Simulation summary

Within HSE06 + spin-orbit coupling, positive charge carriers (holes) in Sc2SeS2 (Immm) is found to have a (S²σ/τ)_max at T = 300 K subject to abs(S) ≥ 100 μV/K of 11 ×10¹⁰ W/(m K² s).
Conduction-band electrons in luzonite-type In0.25Ga0.75As was studied in HSE06 + spin-orbit coupling, where its (S²σ/τ)_max at T = 600 K subject to abs(S) ≥ 100 μV/K equals 2.5 ×10¹⁰ W/(m K² s).
Within HSE06 + spin-orbit coupling, positive charge carriers (holes) in SnHfS3 (Pnma) is found to have a maximum power factor per unit relaxation time (PF/τ) at 300 K of 5.4 ×10¹⁰ W/(m K² s), a maximum power factor per unit relaxation time (PF/τ) at 600 K of 12 ×10¹⁰ W/(m K² s) and a maximum power factor per unit relaxation time (PF/τ) at 900 K of 18 ×10¹⁰ W/(m K² s).
Within HSE06 + spin-orbit coupling, conduction-band electrons in Ga4Cr (Im-3m) is found to have a maximum power factor per unit relaxation time (PF/τ) at 300 K of 4.4 ×10¹⁰ W/(m K² s), a maximum power factor per unit relaxation time (PF/τ) at 600 K of 12 ×10¹⁰ W/(m K² s) and a maximum power factor per unit relaxation time (PF/τ) at 900 K of 23 ×10¹⁰ W/(m K² s).
Positive charge carriers (holes) in langasite-type NbAl3Ca3Si2O14 was studied in r²SCAN + spin-orbit coupling (remark: The holes are so heavy that they may hop rather than move in bands, which the calculation assumes), where its maximum power factor per unit relaxation time (PF/τ) at 300 K equals 14 ×10¹⁰ W/(m K² s), its maximum power factor per unit relaxation time (PF/τ) at 600 K equals 17 ×10¹⁰ W/(m K² s) and its maximum power factor per unit relaxation time (PF/τ) at 900 K equals 17 ×10¹⁰ W/(m K² s).
Positive charge carriers (holes) in cotunnite-type ThS2 was studied in HSE06 + spin-orbit coupling, where its (S²σ/τ)_max at T = 300 K subject to abs(S) ≥ 100 μV/K equals 9.7 ×10¹⁰ W/(m K² s).
Positive charge carriers (holes) in ordered CuTe0.5Se1.5 (Cc) was studied in r²SCAN + spin-orbit coupling (remark: The undoped crystal's own electrons and holes change the coefficient by 10 μV/K or more up to 10¹⁹ per cm³ at 600 K and up to 10²⁰ at 900 K, and the second set's often at heavier doping and lower temperature too. Those values hang on the gap, and on giving electrons and holes the same relaxation time. r2SCAN usually makes a gap too narrow. HSE06 gives these bands a gap of 0.97 eV), where its maximum power factor per unit relaxation time (PF/τ) at 300 K equals 16 ×10¹⁰ W/(m K² s), its maximum power factor per unit relaxation time (PF/τ) at 600 K equals 38 ×10¹⁰ W/(m K² s) and its maximum power factor per unit relaxation time (PF/τ) at 900 K equals 51 ×10¹⁰ W/(m K² s).
Within HSE06 + spin-orbit coupling, positive charge carriers (holes) in wurtzite InSb is found to have a maximum power factor per unit relaxation time (PF/τ) at 300 K of 3.0 ×10¹⁰ W/(m K² s), a maximum power factor per unit relaxation time (PF/τ) at 600 K of 9.4 ×10¹⁰ W/(m K² s) and a maximum power factor per unit relaxation time (PF/τ) at 900 K of 18 ×10¹⁰ W/(m K² s).
Within HSE06 + spin-orbit coupling, holes in YScO3 (Ibca) is found to have a maximum power factor per unit relaxation time (PF/τ) at 300 K of 12 ×10¹⁰ W/(m K² s), a maximum power factor per unit relaxation time (PF/τ) at 600 K of 15 ×10¹⁰ W/(m K² s) and a maximum power factor per unit relaxation time (PF/τ) at 900 K of 17 ×10¹⁰ W/(m K² s).
Within HSE06 + spin-orbit coupling, conduction-band electrons in α-Ga4GeO8 (C2/m) is found to have a maximum power factor per unit relaxation time (PF/τ) at 300 K of 2.2 ×10¹⁰ W/(m K² s), a maximum power factor per unit relaxation time (PF/τ) at 600 K of 6.2 ×10¹⁰ W/(m K² s) and a maximum power factor per unit relaxation time (PF/τ) at 900 K of 11 ×10¹⁰ W/(m K² s).
Conduction-band electrons in GaCu2BSe4 (I-4) was studied in HSE06 + spin-orbit coupling, where its maximum power factor per unit relaxation time (PF/τ) at 300 K equals 4.0 ×10¹⁰ W/(m K² s), its maximum power factor per unit relaxation time (PF/τ) at 600 K equals 16 ×10¹⁰ W/(m K² s) and its maximum power factor per unit relaxation time (PF/τ) at 900 K equals 34 ×10¹⁰ W/(m K² s).
Within HSE06 + spin-orbit coupling, electrons in Cs3ZnH5 (I4/mcm) is found to have a maximum power factor per unit relaxation time (PF/τ) at 300 K of 11 ×10¹⁰ W/(m K² s), a maximum power factor per unit relaxation time (PF/τ) at 600 K of 34 ×10¹⁰ W/(m K² s) and a maximum power factor per unit relaxation time (PF/τ) at 900 K of 61 ×10¹⁰ W/(m K² s).